Computed values

ordered MgSn0.5Si0.5P2 (I-4) by r2SCAN -> ordinary index of refraction no (E ⊥ c) 2.791, refractive index for light polarized along the c axis 2.882
YbNb(BO3)2 (R-3) by r2SCAN -> B 2p PDOS per atom integrated over occupied states 1.0, B 2p-band center vs. EF (occupied states) -8.15 eV, O 2p PDOS per atom integrated over occupied states 4.9, O 2p-band center vs. EF (occupied states) -6.46 eV
SrCF (C2/m), -1.5% biaxial strain in the (001) plane by WC -> V/N 16.9 Å³ per atom
ZrReSi(111) surface (P4/nmm) by r2SCAN -> E_surf 1.73 J/m2
ErMgSn (I4/mmm) by r2SCAN -> electrical resistivity along the a axis at 300 K 20 μΩ-cm, ρc(300 K) 46 μΩ-cm
β-Al0.75Ga1.25O3/β-Al0.5Ga1.5O3 on β-Al0.5Ga1.5O3(001) by a dielectric-dependent hybrid + spin-orbit coupling -> conduction band offset (β-Al0.5Ga1.5O3 relative to β-Al0.75Ga1.25O3) -0.235 eV, calculated bandgap of β-Al0.75Ga1.25O3 5.87 eV, calculated bandgap of β-Al0.5Ga1.5O3 5.55 eV
Hf2ZrPd4As4 (Pm) by r2SCAN -> 46 component of the elastic stiffness tensor in Voigt notation 0.5 GPa
Na4ThSe4 (C2/m) by r2SCAN + spin-orbit coupling -> r2SCAN band gap with spin-orbit coupling 2.55 eV
Pt21As8(311) surface (Fm-3m) by r2SCAN+rVV10 -> vacuum work function 5.12 eV
Ni(O2)2F2 (Pca2_1) by r2SCAN+rVV10 -> separation of the two highest valence bands in the VBM spin channel 0.00 eV
TiPtZnAl (F-43m) by r2SCAN -> shear modulus 41.0 GPa, E-modulus 113 GPa, Poisson's ratio 0.38, mass per unit volume 9.34 g/cm^3, bulk modulus −V(∂P/∂V) 163 GPa, universal anisotropy index A^U 5.0
Nb3Se4(10-10) surface (P6_3/m), outermost layer Se, subsurface 2 Se by r2SCAN -> vacuum work function 4.97 eV
Rb6Ba4Cu12Se13 (Im-3) by r2SCAN+rVV10 -> bulk modulus divided by modulus of rigidity 2.30, P-wave velocity VP 3.32 km/s, transverse speed of sound 1.74 km/s, average speed of sound 1.95 km/s, Debye temperature TD 198 K, κph,min 0.44 W m⁻¹ K⁻¹
Zr3CN2 (P6_3/mmc) by LAK (remark: doubtful: it includes the strain energy of another functional's geometry) -> E_form -1.45 eV atom⁻¹
CaMoF6 (R-3) by r2SCAN+U -> spin splitting between the valence band edges 3.08 eV, opposite-spin conduction band edge above the CBM 1.13 eV
ZrTi2SnSe8 (P2) by MS1 -> calculated electronic band gap 0.00 eV
SrCaTiNbO6 (F-43m) by r2SCAN+U -> calculated electronic band gap 0.00 eV
Cu2SiO3 (C2/c) by r2SCAN -> mass per unit volume 4.37 g/cm^3, formation energy with respect to competing phases 84 meV atom⁻¹, cohesive energy of the solid 5.16 eV atom⁻¹
RhCuAl2 (P4/mmm) by r2SCAN -> ε′(633 nm) -7.5, imaginary part of the dielectric function at 633 nm 5.3
ordered Cs1.5Rb0.5Te (P-4m2), -0.75% biaxial strain in the (001) plane by DD-RSH-CAM+SOC -> calculated direct band gap 3.490 eV
Au2GaSb (R3m) by MACE-MPA-0 (machine-learned potential) -> elastic constant C44 19.60 GPa, ν_VRH 0.448
CdInPS (R3m), P-site O (OP) by r2SCAN+rVV10 with HSE06 band edges -> ZPL for capture of a valence-band hole (initial charge state 0) 1.37 eV, lattice reorganization energy λ (h⁺ capture, initial q = 0) 0.16 eV, mean phonon energy ħω for hole capture at q = 0 28 meV, Huang–Rhys factor S (lower bound, hole capture, q = 0) 5.6, classical activation energy for non-radiative capture of a hole by the defect with charge 0 2.35 eV, photoluminescence peak energy for radiative recombination of a valence-band hole with the defect in charge state 0 1.22 eV
CuBe2GaS4 (I-42m), (110) surface by HSE06, as a correction to r2SCAN+rVV10 -> surface ionisation energy calculated with HSE06 6.31 eV, depth of the HSE06 conduction band edge below the vacuum level at the most stable surface 2.92 eV
amorphous Sn71Mg22Ga7 oxide by r2SCAN+rVV10 (remark: a learned potential made the glass) -> glass-limit thermal conductivity at 300 K from Cahill's formula 1.0 W m⁻¹ K⁻¹, Cahill-Pohl minimum thermal conductivity at high temperature 1.2 W m⁻¹ K⁻¹, longitudinal wave velocity 5.61 km/s, shear wave speed 2.97 km/s
Y2CoS (Cmcm) by r2SCAN -> V/N 21.4 Å³ per atom
Fe2Al3Si3 (P2_1/c) by r2SCAN (remark: metallic, and in good metals electrons carry most of the heat) -> bulk modulus divided by modulus of rigidity 1.57, P-wave velocity VP 8.09 km/s, transverse speed of sound 4.75 km/s, average speed of sound 5.26 km/s, Debye temperature TD 666 K, κph,min 1.8 W m⁻¹ K⁻¹
Zr3Cu4Sn4 (I-42m) by r2SCAN -> ⟨V_Bader⟩(Zr) 15.7 Å3, ⟨V_Bader⟩(Cu) 18.5 Å3, ⟨V_Bader⟩(Sn) 27.9 Å3
CsUWO6 (Imma) by HSE06 -> max abs(m) in U atomic spheres 0.88 μB
BaSb2 (P2_1/m), hole carriers by r2SCAN + spin-orbit coupling (remark: The undoped crystal's own electrons and holes change the coefficient by 10 μV/K or more up to 10²⁰ per cm³ at 300 K, up to 10²⁰ at 600 K and up to 10²⁰ at 900 K, and the second set's often at heavier doping and lower temperature too. Those values, of which some even have their sign reversed, hang on the overlap, and on giving electrons and holes the same relaxation time. r2SCAN can close a real gap. HSE06 gives these bands no gap) -> peak relaxation-time-normalized power factor at 300 K 4.3 ×10¹⁰ W/(m K² s), peak relaxation-time-normalized power factor at 600 K 8.9 ×10¹⁰ W/(m K² s), peak relaxation-time-normalized power factor at 900 K 9.6 ×10¹⁰ W/(m K² s)
Ti2VO5 (Cc) by r2SCANh -> largest site-resolved magnetic moment 1.90 μB, volume magnetization μ0M 0.00 T, E(lowest non-FM order) − E(FM) -30 meV per magnetic atom
Rb2TaNiS4(001) surface (C2/c) by r2SCAN+rVV10 -> E_surf 0.20 J/m2
wolframite-type NiMoO4 (P2/c), Ni 2p core level, reference: NiAl, in space group 221 by r2SCAN -> electron binding energy with the valence band edge Ev taken as zero 853.27 eV, core-level shift (CLS) 0.47 eV, ΔBE (initial-state contribution) -0.66 eV, final-state relaxation component of ΔBE 1.13 eV